Calculated properties

Crystal & Space group & Functional & Result \\
\hline
Ba8Au4Zn & C2/m & DFT-r2SCAN & mean Bader basin volume (Ba) 39.8 Å³; mean Bader basin volume (Au) 43.3 Å³; mean Bader basin volume (Zn) 58.1 Å³ \\
RhTi5S10 & P-1 & DFT-r2SCAN & mean Bader basin volume (Rh) 14.5 Å³; mean Bader basin volume (Ti) 8.8 Å³; mean Bader basin volume (S) 23.0 Å³ \\
LaCuTeSe & P21/c & r2SCAN+rVV10 & mean Bader basin volume (La) 21.6 Å³; mean Bader basin volume (Cu) 14.9 Å³; mean Bader basin volume (Te) 33.9 Å³; mean Bader basin volume (Se) 28.4 Å³ \\
IrP2O7 & P-1 & DFT-r2SCAN & mean Bader basin volume (Ir) 12.0 Å³; mean Bader basin volume (P) 2.8 Å³; mean Bader basin volume (O) 14.8 Å³ \\
Cs2NaFe(CN)6 & P21/c & DFT-r2SCAN & mean Bader basin volume (Cs) 40.3 Å³; mean Bader basin volume (Na) 8.6 Å³; mean Bader basin volume (Fe) 7.8 Å³; mean Bader basin volume (C) 11.1 Å³; mean Bader basin volume (N) 23.9 Å³ \\
YCo4Al & F-43m & DFT-r2SCAN & mean Bader basin volume (Y) 13.4 Å³; mean Bader basin volume (Co) 14.3 Å³; mean Bader basin volume (Al) 12.8 Å³ \\
Ba2CrTaS6 & R-3m & DFT-r2SCAN & mean Bader basin volume (Ba) 26.4 Å³; mean Bader basin volume (Cr) 9.4 Å³; mean Bader basin volume (Ta) 11.6 Å³; mean Bader basin volume (S) 26.2 Å³ \\
YCoS3 & Pnma & DFT-r2SCAN & mean Bader basin volume (Y) 13.8 Å³; mean Bader basin volume (Co) 9.4 Å³; mean Bader basin volume (S) 20.6 Å³ \\
rocksalt NpS & - & DFT-r2SCAN & mean Bader basin volume (Np) 21.5 Å³; mean Bader basin volume (S) 23.9 Å³ \\
BaMoF7 & P21/c & r2SCAN+U & mean Bader basin volume (Ba) 24.6 Å³; mean Bader basin volume (Mo) 8.9 Å³; mean Bader basin volume (F) 14.8 Å³ \\
Rh6Zn5Si & Immm & DFT-r2SCAN & mean Bader basin volume (Rh) 15.9 Å³; mean Bader basin volume (Zn) 10.3 Å³; mean Bader basin volume (Si) 9.9 Å³ \\
C4H12N12Na2O6 & C2/m & r2SCAN+rVV10 & mean Bader basin volume (Na) 8.2 Å³; mean Bader basin volume (C) 6.4 Å³; mean Bader basin volume (O) 19.0 Å³; mean Bader basin volume (N) 12.9 Å³; mean Bader basin volume (H) 1.9 Å³ \\
Sc2Cu2Sb & P4/mbm & DFT-r2SCAN & mean Bader basin volume (Sc) 11.8 Å³; mean Bader basin volume (Cu) 19.0 Å³; mean Bader basin volume (Sb) 28.9 Å³ \\
CaIrSn2 & Cmcm & DFT-r2SCAN & mean Bader basin volume (Ca) 13.9 Å³; mean Bader basin volume (Ir) 26.4 Å³; mean Bader basin volume (Sn) 24.4 Å³ \\
EuAcMg2 & P4/mmm & DFT-r2SCAN & mean Bader basin volume (Eu) 28.4 Å³; mean Bader basin volume (Ac) 39.6 Å³; mean Bader basin volume (Mg) 34.4 Å³ \\
RbCaFe2I8 & P1 & r2SCAN+U+rVV10 & mean Bader basin volume (Rb) 34.9 Å³; mean Bader basin volume (Ca) 14.6 Å³; mean Bader basin volume (Fe) 15.1 Å³; mean Bader basin volume (I) 51.4 Å³ \\